KLaZr2O6 (P4/mmm) / r²SCAN / me*: 0.60 m_0
TaO(PO4) (Cc) / r²SCAN / me*: 1.00 m_0
Pb5Se4Te (R3m) / HSE06 / me*: 0.39 m_0
GaCuSi₂O₆ (R3), 10 GPa / HSE06 / me*: 0.39 m_0
GaSrSiH (P3m1) / r²SCAN / me*: 0.29 m_0
InPbSeI (R3m) / r²SCAN+rVV10 / me*: 0.41 m_0
TiZnN₂ (I4̄2d) / r²SCAN / me*: 0.75 m_0
ordered CsMg₀.₅Zn₀.₅Cl₃ (R3̄m) / r²SCAN+rVV10 / me*: 0.56 m_0
YTiNO2 (I212121) / GGA-PBEsol / me*: 0.75 m_0
Sr2MoCdO6 (Fm-3m), on the lattice of Sr2UCdO6 / GGA-PBEsol / me*: 1.86 m_0
FePtGaO6 (P-31c) / r²SCAN+U / me*: 2.40 m_0
Ag3AsSe3 (R3c), -0.75% biaxial strain in the (0001) plane / r²SCAN / me*: 0.37 m_0
SmBaCl₅ (C2/c) / r²SCAN+rVV10 / me*: 1.60 m_0
MnPbNa₂Cl₆ (R3) / r²SCAN+U+rVV10 / me*: 2.90 m_0
GaNa₄Br₅ (I4/m) / GGA-PBEsol / me*: 0.42 m_0
AuYTe₂ (R3̄m) / mTASK / me*: 0.27 m_0
CrMgLi₂F₆ (P1) / r²SCAN+U / me*: 19.00 m_0
BaP (P6̄2m) / r²SCAN+rVV10 / me*: 0.41 m_0
CdPb₄Te₃Se₂ (C2/m) / r²SCAN / me*: 0.19 m_0
HfAg₃Y₃Te₈ (R3̄m) / r²SCAN+rVV10 / me*: 0.57 m_0
C13H21BrN2O (P-1) / r²SCAN+rVV10 / me*: 7.00 m_0
PuH2Br6 (C2/c) / r²SCAN+rVV10 / me*: 42.00 m_0
RbHgAuS2 (P2/c) / r²SCAN+rVV10 / me*: 0.59 m_0
Hg₂Co₂O₂(SO₄)₂·H₂O (Pbcm) / r²SCAN+U / me*: 0.60 m_0
UP2O8I (C2/m) / r²SCAN / me*: 4.60 m_0
Ac₂LaRb₃Te₆ (C2/m) / r²SCAN+rVV10 / me*: 0.54 m_0
InY₂Na₃O₆ (C2/m) / r²SCAN / me*: 0.44 m_0
NpBiNa₂Se₄ (P2/m) / r²SCAN+rVV10 / me*: 0.36 m_0
SnMnTl₂Cl₆ (R3̄) / r²SCAN+U+rVV10 / me*: 0.77 m_0
CsRb3K4Br8 (R-3m) / r²SCAN+rVV10 / me*: 0.39 m_0
PbAg2SiSTe3 (Cm) / r²SCAN / me*: 0.53 m_0
C₅H₁₃Cl₃N₂Zn (P2₁), 8 GPa / r²SCAN+D3(BJ) / me*: 1.48 m_0